First-principles data

We ran r2SCAN meta-GGA on Na2ZnCl2F2 in C2/m and found that its quadrupole coupling size (Zn) is 24.3 MHz, its highest NQR line (Zn) is 7.28 MHz, its field gradient Vzz (Cl) is -6.21 ×10²¹ V/m², its field gradient's asymmetry (Cl) is 0.17, its quadrupole coupling size (Cl) is 12.3 MHz and its highest NQR line (Cl) is 6.16 MHz.
When a sheet of Ti2PSe2 (two layers, parallel, Se over Ti) is calculated with r2SCAN meta-GGA, the density of states within about 0.2 eV of the Fermi level is 0.385 states/eV per atom.
We ran r2SCAN meta-GGA on RbAsF4 in P21 and found that its energy above hull is 0.0 meV/atom, its cohesive energy is 3.76 eV/atom and its density is 3.58 g/cm³.
We ran r2SCAN meta-GGA on TiRhP in P-62m and found that its mean interband ε2 from 800 to 2500 nm is 40.
When NbPt2 in Fd-3m is calculated with rSCAN, the density of states within about 0.2 eV of the Fermi level is 1.170 states/eV per atom.
We ran r2SCAN+rVV10 on Pr10Sb3Te3 in P-62m and found that its density is 7.23 g/cm³, its energy above competing phases is -5 meV/atom and its states at Fermi level is 0.56 per eV per atom.
When NbTeS4 in P-1 is calculated with r2SCAN+rVV10, the computed least direct gap with spin-orbit coupling is 0.64 eV.
When Sr2Au3Ag4 in Fmmm (same cell size and shape as Sr2Pd3Ag4) is calculated with HSE12, the density of states within about 0.2 eV of the Fermi level is 0.246 states/eV per atom.
When Cs3OsO6 in P63/mmc is calculated with r2SCAN meta-GGA, the largest atomic moment is 0.95 μB, the magnetisation is 0.00 T and the lead of parallel spins over the best other order is -16 meV per magnetic atom.
We ran r2SCAN meta-GGA on Sr2YOsO6 in P21/c and found that its Curie Weiss temperature is -265 K.
We ran an optimally tuned hybrid (PBE-based) on β-Li2TiO3 in C2/c and found that its computed excess of the least direct gap over the band gap, by the optimally tuned hybrid is 0.20 eV, its tuned share of exact exchange at short range is 24.9 % and its spread of the Wannier function that it's tuned on is 1.04 Å².
We ran r2SCAN meta-GGA on the (110) surface of Bi2FeSbO8 in Cmmm (terminated by half a layer of Bi, with 2 O beneath) and found that its outer atoms move out from slab middle (Bi) is -0.32 Å.
When Na2NiO2 in I4/mmm is calculated with r2SCAN+U, the bulk modulus is 51 GPa.
We ran r2SCAN+rVV10 on a film of Co(0001) on CaO(001) (remark: this method failed a lab check: a work of adhesion's change between two substrates) and found that its work of separation is 0.950 J/m², its work of adhesion (at most twice the metal's surface energy) is 0.952 J/m² and its contact angle is 129 degrees.
We ran CAM-B3LYP on alpha-MgH2 (using the r²SCAN-relaxed structure) and found that its computed band gap is 8.08 eV.
We ran r2SCAN meta-GGA on LaCo2Al2B in P4/mmm and found that its colour CIELAB (L*) is 73, its colour CIELAB (a*) is -2, its colour CIELAB (b*) is 4 and its colour CIELAB (C*) is 5.
When BaYSe2 in R3m is calculated with r2SCAN+rVV10, the electrons per atom (filled shells, Ba 5p) is 6.0, the band centre from the Fermi level (filled shells, Ba 5p) is -14.57 eV, the electrons per atom (filled shells, Y 4d) is 2.0, the electrons per atom (filled shells, Se 4p) is 5.0 and the band centre from the Fermi level (filled shells, Se 4p) is -4.32 eV.
We ran HSE06 hybrid DFT on the (001) surface of ScVO4 in Cmcm (ending in half a plane of Sc over O, from the bulk band edges) and found that its surface ionization energy is 7.66 eV.
We ran r2SCAN meta-GGA on BaScNpO6 in P-31c and found that its nearest neighbours (Np–O) is 2.01 Å, its nearest neighbours (Sc–O) is 2.11 Å and its nearest neighbours (Ba–O) is 2.72 Å.
When Zr3Ir6Si5 in Pmmn is calculated with r2SCAN meta-GGA, the mean Bader charge (Zr) is 1.80 e, the mean Bader charge (Ir) is -1.71 e and the mean Bader charge (Si) is 0.97 e.
When K2NiF4-type Ba2SnO4 is calculated with r2SCAN meta-GGA, the band edge's slope at 300 K (valence edge at a fixed lattice) is 0.46 meV/K, the band edge's zero point shift (valence edge at a fixed lattice) is 259 meV and the band edge's shift at 300 K (valence edge at a fixed lattice) is 331 meV.
We ran r2SCAN meta-GGA on SnNb2F11 in Ibam and found that its states at Fermi level with spin-orbit coupling is 0.10 per eV per atom.
When CeRuPO in P4/nmm is calculated with r2SCAN meta-GGA, the field gradient Vzz (O) is 0.24 ×10²¹ V/m², the field gradient's asymmetry (O) is 0.00, the quadrupole coupling size (O) is 0.149 MHz and the highest NQR line (O) is 0.045 MHz.
When the B-Li pair (B_Be–Li_Be) in bromellite (BeO) is calculated with PBE0 (remark: some electrons of B_Be–Li_Be(-4) may be the host's own; B_Be–Li_Be(-4) may not be converged), the transition level above valence band (-2/-4) is 9.39 eV.
When BaAg2F8 in I-4 is calculated with r2SCAN meta-GGA, the elastic constant (C11) is 38.8 GPa, the elastic constant (C12) is 26.8 GPa, the elastic constant (C13) is 21.0 GPa, the elastic constant (C33) is 35.0 GPa, the elastic constant (C44) is 9.2 GPa and the elastic constant (C66) is 11.9 GPa.
We ran DD-RSH-CAM on substitutional Mg on the In site (Mg_In) in hexagonal InGaO3 in P63/mmc and found that its transition level above valence band (0/-1) is 1.89 eV and its transition level below conduction band (0/-1) is 2.60 eV.
When monolayer GeSe on Y(0001) is calculated with r2SCAN+rVV10 (remark: the sheet didn't stay whole), the unrelaxed work of separation is 5.73 J/m², the work function of the contact is 3.33 eV and the change of vacuum level on adding the sheet is 0.792 eV.
When Cd4ZnSTe4 in R3m is calculated with Stillinger-Weber (force field), the shear modulus (Hill average) is 22.48 GPa, the Young's modulus (Hill average) is 58.32 GPa, the elastic constant C11 is 81.97 GPa, the elastic constant C12 is 33.64 GPa, the elastic constant C13 is 29.82 GPa and the elastic constant C33 is 81.47 GPa.
We ran r2SCAN + SOC on Rb2Se3 in Cmc21 (remark: The undoped crystal's own electrons and holes change the coefficient by 10 μV/K or more up to 10¹⁹ per cm³ at 900 K, and the second set's often at heavier doping and lower temperature too. Those values, of which some even have their sign reversed, hang on the gap, and on giving electrons and holes the same relaxation time. r2SCAN usually makes a gap too narrow. HSE06 gives these bands a gap of 1.55 eV) and found that its undoped Seebeck coefficient (600 K) is -678 μV/K and its undoped Seebeck coefficient (900 K) is -512 μV/K.
We ran r2SCAN meta-GGA on Mg2GaCrN4 in Pmn21 and found that its field gradient Vzz (Mg) is -0.87 ×10²¹ V/m², its field gradient's asymmetry (Mg) is 0.55, its quadrupole coupling size (Mg) is 4.18 MHz, its highest NQR line (Mg) is 1.19 MHz, its field gradient Vzz (Ga) is 1.90 ×10²¹ V/m² and its field gradient's asymmetry (Ga) is 0.05.
We ran HSE06 hybrid DFT on SbNO in Cc (+1% biaxial strain in the (001) plane, other dimensions held) and found that its lowest optical phonon at the zone centre (negative if imaginary) is 121.0 cm⁻¹.
When the β-PbF2(110)/orthorhombic CaB2O4(001) interface is calculated with r2SCAN+rVV10 with HSE06 band edges, the valence offset (film less substrate) is -0.17 eV.